At the r²SCAN level, PdTeSe (Pmn2₁) shows a permittivity at 633 nm (ε1) of -5.2 and a permittivity at 633 nm (ε2) of 14. At the r²SCAN level, Pd₃GeAs (Pmc2₁) shows a permittivity at 633 nm (ε1) of -4.2 and a permittivity at 633 nm (ε2) of 17. At the r²SCAN level, TaRuRhCu (F-43m) shows a permittivity at 633 nm (ε1) of 4.3 and a permittivity at 633 nm (ε2) of 20. At the r²SCAN level, Sc6Ir5Ga (Immm) shows a permittivity at 633 nm (ε1) of -7.5 and a permittivity at 633 nm (ε2) of 11. At the r²SCAN level, Rh2ZnSi (P4/mmm) shows a permittivity at 633 nm (ε1) of 0.73 and a permittivity at 633 nm (ε2) of 15. According to r²SCAN, Hf₃NbAl₂C₂ (P3m1) has a permittivity at 633 nm (ε1) of 3.9 and a permittivity at 633 nm (ε2) of 16. At the r2SCAN+rVV10 level, La4As2PTe (P2/m) shows a permittivity at 633 nm (ε1) of 9.3 and a permittivity at 633 nm (ε2) of 6.2. According to r²SCAN, Sc₂RhAl (P4/mmm) has a permittivity at 633 nm (ε1) of 2.0 and a permittivity at 633 nm (ε2) of 21. At the r²SCAN level, Ba₂MgRh₂ (Immm) shows a permittivity at 633 nm (ε1) of 0.18 and a permittivity at 633 nm (ε2) of 17. At the r²SCAN level, Zr₅AlSb₂ (I4/mcm) shows a permittivity at 633 nm (ε1) of 0.30 and a permittivity at 633 nm (ε2) of 15. According to r²SCAN, Zr₃P (Pnma) has a permittivity at 633 nm (ε1) of 1.6 and a permittivity at 633 nm (ε2) of 24. At the r²SCAN level, ScMg₂Ag (I4/mmm) shows a permittivity at 633 nm (ε1) of -8.5 and a permittivity at 633 nm (ε2) of 16. According to r²SCAN, Sc₂RhPtIn₄ (Amm2) has a permittivity at 633 nm (ε1) of -0.41 and a permittivity at 633 nm (ε2) of 18. At the r²SCAN level, Mn3Fe2 (R-3m) shows a permittivity at 633 nm (ε1) of -6.6 and a permittivity at 633 nm (ε2) of 16. At the r²SCAN level, MgTi₂Ta (P4/mmm) shows a permittivity at 633 nm (ε1) of -3.7 and a permittivity at 633 nm (ε2) of 22. At the r²SCAN level, BaAg₂GaSn (P4/nmm) shows a permittivity at 633 nm (ε1) of -10 and a permittivity at 633 nm (ε2) of 16.